Simulation summary

PbSe(100)/tetragonal BaTiO3(100) stack | r²SCAN+rVV10 | work of separation W_sep: 0.597 J/m^2 | shortest interatomic distance across the interface: 2.57 angstrom | interface dipole: -0.131 eV
Y4Bi2PTe (space group No. 10) | r²SCAN+rVV10 | ratio of absorption cross-section to particle volume for a small sphere suspended in water at wavelengths of 400 to 700 nm: 10 μm²/μm³ | ratio of absorption cross-section to particle volume for a small sphere suspended in water at wavelengths of 700 to 1350 nm: 6.0 μm²/μm³
CuTe2Cl (space group No. 14) | r²SCAN+rVV10 | C44: 13.0 GPa | C55: 9.3 GPa | C66: 25.1 GPa | C15: 2.1 GPa | C25: -0.8 GPa | C35: -1.2 GPa
NbNi4As2 (space group P42/mnm), (111) surface, no spin | r2SCAN meta-GGA | surface energy σ: 1.5 J/m^2